CsMgCd3As3 in Pmm2 by r2SCAN+rVV10 -> energy above hull (E_hull) 1 meV per atom, E_coh 2.45 eV atom⁻¹, ρ 5.52 g/cm3